Simulation summary

- SrLa$_8$Ir$_5$ in C2/m: DFT (r2SCAN) energy of formation -0.67 eV/atom
- Ruddlesden-Popper SrLa$_2$Al$_2$O$_7$: DFT (r2SCAN) energy of formation -3.51 eV/atom
- LaAcPd$_2$P$_2$ in P$\bar{3}$m1: DFT (r2SCAN) energy of formation -1.41 eV/atom
- Rh$_2$ZnIn in P4/mmm: DFT (r2SCAN) energy of formation -0.49 eV/atom
- HgPt$_2$Te$_3$ in P$\bar{3}$m1: r2SCAN+rVV10 energy of formation -0.39 eV/atom
- Ca$_2$MgAsN in P4/mmm: hybrid DFT (HSE06) energy of formation -1.04 eV/atom
- eta-carbide-type Ti$_3$Cr$_3$O: DFT-PBEsol energy of formation -0.88 eV/atom
- AgGaI$_4$ in I$\bar{4}$: MACE-MPA-0 (machine-learned potential) energy of formation -0.62 eV/atom
- GaSi2Se in P-3m1: r2SCAN+rVV10 energy of formation -0.34 eV/atom
- CdTi2C in R3m: rMS-RPBEl energy of formation -0.58 eV/atom
- Lu$_3$U$_2$O$_{10}$ in C2/m: r2SCAN+U energy of formation -3.71 eV/atom
- Pb$_3$CdSe$_2$Te$_2$ in R3m: PET-MAD-S 1.6 (machine-learned potential) energy of formation -0.45 eV/atom